DFT results

Formula & Space group & Functional & Result & experimental value \\
\hline
Sc3NiRu2 & Cmmm & r²SCAN & shear modulus μ 63.8 GPa; modulus of elasticity 166 GPa; Poisson's ratio 0.30; crystal density 6.83 g/cm³; bulk modulus B 140 GPa; universal anisotropic index 0.19 & - \\
trigonal In₂O₆Te & P321 & r²SCAN & shear modulus μ 68.2 GPa; modulus of elasticity 180 GPa; Poisson's ratio 0.32; crystal density 6.76 g/cm³; bulk modulus B 165 GPa; universal anisotropic index 0.15 & - \\
cubic CuNbPtZn & F4̄3m & r²SCAN & shear modulus μ 30.3 GPa; modulus of elasticity 86.5 GPa; Poisson's ratio 0.43; crystal density 11.8 g/cm³; bulk modulus B 194 GPa; universal anisotropic index 26 & - \\
Ba3GeS5 & Pnma & r2SCAN+rVV10 & shear modulus μ 22.6 GPa; modulus of elasticity 58.0 GPa; Poisson's ratio 0.28; crystal density 4.34 g/cm³; bulk modulus B 43.5 GPa; universal anisotropic index 0.14 & density = 4.329 g/cm³ (orthorhombic, single crystal, calculated from lattice parameters, X-ray) \\
rhombohedral F₆KP & R3̄ & r²SCAN & shear modulus μ 11 GPa; modulus of elasticity 29 GPa & - \\
hexagonal In₃ScTi₃ & P6₃/m & r²SCAN & shear modulus μ 38.3 GPa; modulus of elasticity 100 GPa; Poisson's ratio 0.31; crystal density 6.29 g/cm³; bulk modulus B 85.8 GPa; universal anisotropic index 0.08 & - \\
FeAlCrO4 & C2/c & r2SCAN+U & shear modulus μ 80.4 GPa; modulus of elasticity 212 GPa; Poisson's ratio 0.32; crystal density 4.67 g/cm³; bulk modulus B 197 GPa; universal anisotropic index 0.94 & - \\
rhombohedral BaNiRhSr & R3m & r2SCAN+rVV10 & shear modulus μ 8.7 GPa; modulus of elasticity 23.4 GPa; Poisson's ratio 0.34; crystal density 5.10 g/cm³; bulk modulus B 19.5 GPa & - \\
monoclinic BaCeO₈P₂ & C2/m & r²SCAN & shear modulus μ 22 GPa; modulus of elasticity 55 GPa & - \\
orthorhombic CrGeZr & Pnma & r²SCAN & shear modulus μ 77 GPa; modulus of elasticity 192 GPa & - \\
Sr4Au3Al & Pmm2 & r²SCAN & shear modulus μ 14.4 GPa; modulus of elasticity 38.2 GPa; Poisson's ratio 0.33; crystal density 6.60 g/cm³; bulk modulus B 36.4 GPa; universal anisotropic index 0.78 & - \\
Ti4CoPd & P4/mmm & r²SCAN & shear modulus μ 67.4 GPa; modulus of elasticity 175 GPa; Poisson's ratio 0.30; crystal density 6.51 g/cm³; bulk modulus B 146 GPa; universal anisotropic index 0.82 & - \\
MgAgAl & Pnma & r²SCAN & shear modulus μ 25.6 GPa; modulus of elasticity 68.5 GPa; Poisson's ratio 0.34; crystal density 4.83 g/cm³; bulk modulus B 64.6 GPa; universal anisotropic index 4.0 & - \\
tetragonal Ca₂Ge₄IrNi₃ & P4̄m2 & r²SCAN & shear modulus μ 57.5 GPa; modulus of elasticity 148 GPa; Poisson's ratio 0.29; crystal density 7.50 g/cm³; bulk modulus B 117 GPa; universal anisotropic index 0.17 & - \\
tetragonal Mo₃PtV₄ & P4/mmm & r²SCAN & shear modulus μ 93.9 GPa; modulus of elasticity 250 GPa; Poisson's ratio 0.33; crystal density 10 g/cm³; bulk modulus B 244 GPa; universal anisotropic index 0.43 & - \\
LaRh2B2C & I4/mmm & r²SCAN & shear modulus μ 62.1 GPa; modulus of elasticity 169 GPa; Poisson's ratio 0.36; crystal density 8.08 g/cm³; bulk modulus B 198 GPa; universal anisotropic index 1.4 & - \\